{"compound": "scandium aluminum nitride (Sc3AlN4)", "space_group": "#12", "method": "GGA-PBEsol", "volume of the conventional unit cell [Å³]": 167.8, "number of formula units Z": 2, "volume per atom [Å³]": 10.48}
{"compound": "francium protactinium oxide (FrPaO3)", "space_group": "#221", "method": "r²SCAN", "unit cell volume [Å³]": 88.65, "number of atoms in the cell": 5, "volume per atom [Å³]": 17.73}
{"compound": "Ce3Rh2 intermetallic", "space_group": "#148", "method": "r²SCAN", "volume of the unit cell (hexagonal axes) [Å³]": 1112, "number of atoms in the cell": 45}
{"compound": "Cu5HF4", "space_group": "R-3m", "method": "GGA-PBEsol", "unit cell volume (hexagonal axes, 30 atoms) [Å³]": 291.8}
{"compound": "U4Ga13", "space_group": "Im-3m", "method": "GGA-PBE", "volume of the unit cell [Å³]": 652.1, "number of formula units Z": 2}
{"compound": "DyBiSe3", "space_group": "R3m", "method": "HSE06+D3", "unit cell volume (hexagonal axes) [Å³]": 402.3, "number of formula units Z": 3}
{"compound": "Ta5NbC2N", "space_group": "#1", "method": "GGA-PBE", "volume of the conventional unit cell (9 atoms) [Å³]": 124.1}
{"compound": "VNiPd2 intermetallic", "space_group": "#139", "method": "r²SCAN", "volume of the conventional unit cell (Z = 2) [Å³]": 106.7}
{"compound": "CeAsSe", "space_group": "Pnma", "method": "r²SCAN", "cell volume V (24 atoms) [Å³]": 599.8, "volume per atom [Å³]": 24.99}
{"compound": "LiHf2Al3 intermetallic", "space_group": "#166", "method": "r²SCAN", "volume of the unit cell (hexagonal axes, Z = 3) [Å³]": 307.1}
{"compound": "Mg16Zn12Sn", "space_group": "Cm", "method": "r²SCAN", "volume of the unit cell [Å³]": 1065, "number of atoms in the cell": 58}
{"compound": "NiCu2Sn4 intermetallic", "space_group": "#12", "method": "DFT-LDA", "conventional cell volume [Å³]": 253.1, "number of atoms in the cell": 14, "volume per atom [Å³]": 18.08}
{"compound": "Ti6AuGa5 intermetallic", "space_group": "#71", "method": "GGA-PBEsol", "unit-cell volume [Å³]": 366.9, "number of formula units Z": 2}
{"compound": "Cu2MgSiSeSTe2", "space_group": "Cm", "method": "GGA-PBEsol", "cell volume (Z = 2) [Å³]": 371.9}
{"compound": "Nb3TeBr3Cl4", "space_group": "#156", "method": "r2SCAN+D4", "conventional cell volume (11 atoms) [Å³]": 292.6, "volume per atom [Å³]": 26.60}
{"compound": "magnesium zinc beryllium telluride (MgZnBeTe3)", "space_group": "#9", "method": "r2SCAN+rVV10", "volume of the conventional unit cell (Z = 4) [Å³]": 664.3}